## NbVO2Br4 (space group C2)
r2SCAN+rVV10 results
net moment per formula unit: 0.00 μB

## CoGa$_3$ (space group P4$_2$/mnm)
BEEF-vdW results
net moment per formula unit: 0.00 μB

## La$_3$GaTe$_2$ (space group Fddd)
r2SCAN+rVV10 results
net moment per formula unit: 0.00 μB

## ScVTa2O8 (space group P2)
HSEsol results
remark: another spin order may be lower
net moment per formula unit: 2.00 μB

## NiGe2F6 (space group Pa-3)
r2SCAN+U results
net moment per formula unit: 0.00 μB

## La4P3Br (space group Cmmm)
r2SCAN meta-GGA results
net moment per formula unit: 0.00 μB

## Sr$_2$ZrTiN$_4$ (space group P4/nmm)
r2SCAN meta-GGA results
net moment per formula unit: 0.00 μB

## Li$_2$C$_{12}$ICl (space group P3)
r2SCAN+rVV10 results
net moment per formula unit: 0.00 μB

## Nb$_3$Bi$_2$ (space group R$\bar{3}$m)
r2SCAN meta-GGA results
net moment per formula unit: 0.00 μB

## YCuAl (space group P$\bar{6}$2m)
r2SCAN meta-GGA results
net moment per formula unit: 0.00 μB

## Gd2Mo3O12 (space group C2/c)
r2SCAN meta-GGA results
remark: the magnetic order is undecided
net moment per formula unit: 14.00 μB

## MnFe7N2 (space group I4/mmm)
DFT-LDA results
remark: not the ground state
net moment per formula unit: 18.98 μB

## NbFeCoSi (space group F-43m)
HSE06 hybrid DFT results
remark: another spin order may be lower
net moment per formula unit: 2.00 μB

## Mn$_4$HgGaC$_2$ (space group P$\bar{6}$m2)
SCAN results
remark: another spin order may be lower
net moment per formula unit: 10.22 μB

## CoPt$_3$ (space group Pm$\bar{3}$m)
WC results
net moment per formula unit: 2.83 μB

## Ti$_4$Fe$_5$CoGa$_2$ (space group Amm2)
DFT-LDA results
remark: another spin order may be lower
net moment per formula unit: 6.35 μB

## lanthanum triiodide (LaI$_3$) (space group P6$_3$/m)
r2SCAN+rVV10 results
net moment per formula unit: 0.00 μB

## V$_2$W$_2$O$_{11}$ (space group P2$_1$/c)
r2SCAN+U results
net moment per formula unit: 0.00 μB

## Ag(O$_2$)F (space group C222$_1$)
r2SCAN meta-GGA results
net moment per formula unit: 0.00 μB

## chalcopyrite copper indium sulfide
r2SCAN+rVV10 results
net moment per formula unit: 0.00 μB

## Bi2Ta3Te5 (space group I-43m)
r2SCAN+rVV10 results
net moment per formula unit: 0.00 μB

## Rb$_2$GeAs$_2$ (space group Ibam)
GGA-PBE results
net moment per formula unit: 0.00 μB

## K$_3$CrO$_8$ (space group I$\bar{4}$2m)
AM05 results
net moment per formula unit: 1.00 μB

## Mg$_6$AuGa$_2$ (space group P$\bar{6}$2c)
r2SCAN meta-GGA results
net moment per formula unit: 0.00 μB

## Na$_7$AsS$_2$ (space group Cmcm)
HSE06+D3 results
net moment per formula unit: 0.00 μB

## Cu$_3$Mn$_3$O$_8$ (space group P4$_3$2$_1$2)
r2SCAN+U results
net moment per formula unit: 8.00 μB

## Ti$_4$CoPd (space group P4/mmm)
rev-vdW-DF2 results
net moment per formula unit: 0.38 μB

## MnBi$_2$Se$_2$Te$_2$ (space group R3m)
PBE+D3(BJ) results
remark: another spin order may be lower
net moment per formula unit: 5.00 μB

## MgMnB4 (space group Cmmm)
r2SCAN meta-GGA results
net moment per formula unit: 0.00 μB

## FeScRuO$_5$ (space group P2/m)
r2SCAN+U results
net moment per formula unit: 0.00 μB

## 3R-MoTe2 (space group R3m)
vdW-DF3-opt2 results
net moment per formula unit: 0.00 μB

## CrSbS (space group P2$_1$3)
r2SCAN meta-GGA results
net moment per formula unit: 3.0 μB